Task: estimate the r2SCAN+D4 result for GeTe in #62.
Answer: calculated density 5.79 g cm⁻³
Experimentally, GeTe (R3m) has a density of 6.14 g/cm³.

Task: estimate the r²SCAN result for CaMg in Pm-3m.
Answer: calculated density 1.71 g cm⁻³, energy above the lowest-energy combination of other phases 18 meV/atom, E_coh per atom 1.98 eV/atom and electronic DOS g(EF) 0.78 per eV per atom

Q: What does HSE06 give for o-P2O5 (remark: without LO-TO splitting)?
A: The maximum zone-center phonon frequency (no LO-TO splitting) is 1387 cm^-1.

Task: estimate the r2SCAN+rVV10 result for CsTa3Te3 in #11.
Answer: magnetization M 0.00 Bohr magnetons per atom